Simulation summary

crystal, space group, system, theory, result
chromium palladium antimonide (CrPd₆Sb), "P4/mmm, No. 123", -, r2SCAN meta-GGA, maximum local spin magnetic moment μ_spin within a sphere 3.47 μB
ZrP₂S₆(101) slab, "P4₂/m, No. 84", "top layer 2 S, then S, from the bulk band edges", HSE06 hybrid DFT, E_vac − E_VBM 6.81 eV
intermetallic ZrNiGa₂, "I4mm, No. 107", -, r2SCAN meta-GGA, closest Ni–Ga contact distance 2.42 Å; closest Zr–Ni contact distance 2.68 Å
Ba5Y2Al2ZrO13, P63/mmc, -, r2SCAN meta-GGA, electron DOS effective mass 0.99 mₑ; conduction-band effective DOS at 300 K 2.5e+19 cm⁻³; energy separation between the two lowest conduction bands 0.00 eV; valence-band hole effective mass 3.1 mₑ; density-of-states mass m_d* for holes 3.5 mₑ; N_v at 300 K 1.7e+20 cm⁻³
RbNbOI₄, "C2, No. 5", -, r2SCAN+rVV10, hole effective mass along b 0.44 mₑ; effective mass of holes in a direction inclined at 17° to [101] 3.9 mₑ; effective mass of holes in a direction inclined at 14° to [10−1] 12 mₑ
strontium erbium copper sulfide (SrErCuS₃), "Cmcm, No. 63", -, r2SCAN with spin–orbit coupling, undoped conductivity σ along lattice vector a divided by scattering time τ at 900 K 0.00071 ×10¹⁸ per Ω m s; undoped electrical conductivity over relaxation time along the b axis at 900 K 0.00028 ×10¹⁸ per Ω m s; intrinsic c-axis conductivity normalised by the relaxation time τ at 900 K 0.00029 ×10¹⁸ per Ω m s
BiTeI, P21/m, "Sn on Bi's site, in equilibrium with the phases into which the crystal would decompose", r2SCAN+rVV10 with HSE06 band edges, formation energy at the VBM for charge state +1 0.13 eV; formation energy at the VBM for charge state 0 0.64 eV; formation energy at the VBM for charge state -1 1.39 eV
beryllium titanium nitride (Be₃Ti₄N₆), "R3m, No. 160", -, r2SCAN meta-GGA, magnetic moment 0.00 μ_B/atom